Calculated properties

* Au2SnTe2 (R-3m, rhombohedral): r2SCAN+rVV10 energy per unit area required to peel a layer from the bulk 25.9 meV Å⁻², E_exf per atom 94 meV/atom, monolayer work function 4.65 eV, layer thickness z_max − z_min from atomic coordinates 4.63 Å, relaxation strain of the exfoliated layer -0.5 %
* antiperovskite Sc3SnC (100), top layer ScSn, then Sc2C and, on the other side, top layer Sc2C, then ScSn: r²SCAN average surface energy 1.37 J m-2, average isotropic surface stress (positive = tensile) 1.9 N/m
* NiGaSe2 (P-4m2, tetragonal), pressurized to 1.5 GPa: mBEEF density of states within about 0.2 eV of the Fermi energy 0.655 states/eV per atom, average electron speed at the Fermi level 2.942 10⁵ m/s
* Al3GaPAs2Sb (P1, triclinic): HSE06 mean nearest-neighbour (NN) distance of aluminum for a coordination number of 4 2.490 Å
* Ag2HgSnTe4 (I-4, tetragonal): r2SCAN+rVV10 crystal density 6.50 g/cm3, formation energy with respect to competing phases 14 meV/atom, E_coh 2.69 eV/atom
* SrCaWO5 (P1, triclinic): r²SCAN mean nearest-neighbour (NN) distance of strontium for a coordination number of 5 2.459 Å
* BaMgH2O2At2 (Cm, monoclinic): PBEsol electron effective mass m* 0.24 m0
* Co5NiSi6 (C2/m, monoclinic): BEEF-vdW density of states within about 0.4 eV of the Fermi energy 0.625 states/eV per atom, spin polarisation in the vicinity of the Fermi level -23.33 %, max. atomic spin moment ms 0.483 μ_B